First-principles data

SevenNet-l3i5 (machine-learned potential) run on Cu-Al compound Cu₂Al₅ (R3̄m) finished: conventional cell volume (hexagonal axes) = 309.4 Å³, number of formula units Z = 3
r2SCAN run on Zn2ScO2N (P-3m1) finished: conventional cell volume = 70.62 Å³, number of formula units Z = 1, volume per atom = 11.77 Å³
r2SCAN run on In₄B₂N₄AsP (Cm) finished: conventional cell volume (Z = 2) = 349.3 Å³
r2SCAN+rVV10 run on LaYS₂I₂ (P2/c) finished: conventional cell volume (Z = 2) = 433.7 Å³
r2SCAN+rVV10 run on CaPdH2 (P4/mmm) finished: conventional cell volume = 47.36 Å³, number of formula units Z = 1
r2SCAN run on Ba₂Sb₂O₇ (Imma) finished: conventional cell volume (44 atoms) = 652.3 Å³
LAK run on Mg-Sc-Ni compound MgScNi₄ (F4̄3m) finished: conventional cell volume (24 atoms) = 327.1 Å³, volume per atom = 13.63 Å³
PBEsol run on Rh-Pb compound RhPb (P6₃/mmc) finished: conventional cell volume (4 atoms) = 86.28 Å³
TPSS run on WSiC₂ (P3m1) finished: conventional cell volume (4 atoms) = 46.72 Å³, volume per atom = 11.68 Å³
r2SCAN+D3(BJ) run on zinc-blende aluminium phosphide (F4̄3m) finished: conventional cell volume = 162.6 Å³, number of atoms in the cell = 8
PBEsol run on Sr2YLaIr (P4/mmm) finished: conventional cell volume = 186.2 Å³, number of atoms in the cell = 5
r2SCAN+U run on LaNi₂NO₅ (P1) finished: conventional cell volume = 902.2 Å³, number of formula units Z = 8, volume per atom = 12.53 Å³
r2SCAN run on Sc₄CSe₃ (I4/mmm) finished: conventional cell volume (Z = 2) = 300.4 Å³
PBEsol run on LaSeI (Pnma) (remark: doubtful: the result may have an error that comes from the set-up or the analysis) finished: conventional cell volume = 478.8 Å³, number of formula units Z = 4
PBEsol run on ZrNb₅CN₅ (P3m1) finished: conventional cell volume (12 atoms) = 128.8 Å³
r2SCAN+rVV10 run on MgZn7O8 (P3m1) finished: conventional cell volume (16 atoms) = 188.0 Å³